Computed values

Task: estimate the PET-MAD result for a (0001)-oriented rhombohedral Ca3Ni7B2 surface (R-3m).
Answer: transition-state energy for N2 dissociation (MLIP energies and geometries) -0.32 eV, ΔE_ads of undissociated N2 (relaxed and computed with an ML potential) -1.64 eV and MLIP energy of adjacent coadsorbed N2 fragments (MLIP-relaxed structures) -0.52 eV